DFT results

hexagonal BiC2Hf4S (space group P-6m2, No. 187) | DFT (r2SCAN) | DOS at EF with SOC 0.30 per eV per atom
tetragonal FeIrPt6 (space group I4/mmm, No. 139) | DFT (r2SCAN) | DOS at EF with SOC 0.69 per eV per atom | cohesion energy calculated with SO coupling 5.37 eV atom⁻¹
cubic FeIrMnTa (space group F-43m, No. 216) | DFT (r2SCAN) | DOS at EF with SOC 0.30 per eV per atom | cohesion energy calculated with SO coupling 5.80 eV atom⁻¹
T2-phase B2GeTa5 | DFT (r2SCAN) | DOS at EF with SOC 0.32 per eV per atom
tetragonal Al2Pt9Rh (space group P4/mmm, No. 123) | DFT (r2SCAN) | DOS at EF with SOC 0.97 per eV per atom | cohesion energy calculated with SO coupling 5.35 eV atom⁻¹
tetragonal GeNi2Pt (space group I4/mcm, No. 140) | DFT (r2SCAN) | DOS at EF with SOC 0.35 per eV per atom
cubic BiCu3Ni4O12 (space group Im-3, No. 204) | r²SCAN+U | DOS at EF with SOC 0.19 per eV per atom
orthorhombic AuSiTi (space group Pnma, No. 62) | DFT (r2SCAN) | DOS at EF with SOC 0.61 per eV per atom
tetragonal AgAuSc (space group I4mm, No. 107) | DFT (r2SCAN) | DOS at EF with SOC 0.35 per eV per atom
monoclinic BiInS2 (space group C2/c, No. 15) | r²SCAN+rVV10 | DOS at EF with SOC 0.16 per eV per atom
monoclinic B5Eu2Os3 (space group C2, No. 5) | DFT (r2SCAN) | DOS at EF with SOC 0.70 per eV per atom
orthorhombic Ca2Sb3 (space group Pnna, No. 52) | r²SCAN+rVV10 | DOS at EF with SOC 0.20 per eV per atom
cubic NiNpOsU (space group F-43m, No. 216) | DFT (r2SCAN) | DOS at EF with SOC 0.60 per eV per atom
Ni9In2Sn (space group P4/mmm) | DFT (r2SCAN) | DOS at EF with SOC 0.75 per eV per atom
tetragonal Ca2N2Sb3Y4 (space group I4/mmm, No. 139) | r²SCAN+rVV10 | DOS at EF with SOC 0.25 per eV per atom
tetragonal MgNdSn (space group I4/mmm, No. 139) | DFT (r2SCAN) | DOS at EF with SOC 0.39 per eV per atom
orthorhombic CPtSc3 (space group Imma, No. 74) | DFT (r2SCAN) | DOS at EF with SOC 0.81 per eV per atom | cohesion energy calculated with SO coupling 5.85 eV atom⁻¹
hexagonal InSb3Zr5 (space group P63/mcm, No. 193) | DFT (r2SCAN) | DOS at EF with SOC 0.37 per eV per atom
tetragonal Hf2MgNSc (space group P4/mmm, No. 123) | DFT (r2SCAN) | DOS at EF with SOC 0.46 per eV per atom | cohesion energy calculated with SO coupling 5.28 eV atom⁻¹
orthorhombic Mo3Ta2Ti3 (space group Immm, No. 71) | DFT (r2SCAN) | DOS at EF with SOC 1.23 per eV per atom
PtTi3Te6 (space group R-3) | DFT (r2SCAN) | DOS at EF with SOC 0.51 per eV per atom
hexagonal NiScSn (space group P-62m, No. 189) | DFT (r2SCAN) | DOS at EF with SOC 0.29 per eV per atom
orthorhombic Au6Ca2Sr (space group Immm, No. 71) | DFT (r2SCAN) | DOS at EF with SOC 0.31 per eV per atom
La2Pt4Sn3Bi (space group P-4m2) | DFT (r2SCAN) | DOS at EF with SOC 0.58 per eV per atom
monoclinic Ga4Sn2Sr3 (space group C2/m, No. 12) | DFT (r2SCAN) | DOS at EF with SOC 0.26 per eV per atom
cubic La2SnZn (space group Fm-3m, No. 225) | DFT (r2SCAN) | DOS at EF with SOC 0.63 per eV per atom
tetragonal Al9Ir2Y (space group I41/amd, No. 141) | DFT (r2SCAN) | DOS at EF with SOC 0.36 per eV per atom | cohesion energy calculated with SO coupling 4.69 eV atom⁻¹
Sc2AsI2 (space group P-3m1) | r²SCAN+rVV10 | DOS at EF with SOC 0.34 per eV per atom
monoclinic Ag3Au6Pd2 (space group C2/m, No. 12) | DFT (r2SCAN) | DOS at EF with SOC 0.31 per eV per atom
Ca2ScPt7Si3 (space group I-4m2) | DFT (r2SCAN) | DOS at EF with SOC 0.24 per eV per atom | cohesion energy calculated with SO coupling 5.56 eV atom⁻¹
monoclinic HfNb2Ti2 (space group P21/m, No. 11) | DFT (r2SCAN) | DOS at EF with SOC 0.93 per eV per atom | cohesion energy calculated with SO coupling 5.53 eV atom⁻¹
tetragonal BaCuPdSn2 (space group P4/nmm, No. 129) | DFT (r2SCAN) | DOS at EF with SOC 0.50 per eV per atom